Calculated properties

According to DFT (r2SCAN), Na₃LiSr₂O₄ [Cm, No. 8] has a cell volume of 290.8 Å³ and a number of formula units Z of 2.
According to PET-OMat-S (machine-learned potential), NaCl-type YSe has a unit-cell volume (8 atoms) of 192.0 Å³.
At the CHGNet 0.3.0+D3(BJ) (machine-learned potential) level, C4H21NO6 [P21/m] shows a unit cell volume (Z = 2) of 496.3 Å³.
At the DFT (r2SCAN) level, BaCa₂Mg₂In₂ [R-3m, No. 166] shows a unit cell volume (hexagonal axes, 21 atoms) of 696.4 Å³.
According to rVV10, HfGe₃S₂Se₆ [Pm, No. 6] has a cell volume V of 287.4 Å³ and a number of atoms in the cell of 12.
According to rev-vdW-DF2, Zr₂S₂SeTe [Cm, No. 8] has a volume of the unit cell of 302.8 Å³ and a number of formula units Z of 2.
According to DFT (r2SCAN), Rb₂CoVCl₆ [Pnnm, No. 58] has a cell volume (Z = 2) of 504.6 Å³.
At the SCAN level, α-MnAs [P6₃/mmc, No. 194] shows a unit cell volume (Z = 2) of 68.12 Å³ and a volume per atom of 17.03 Å³.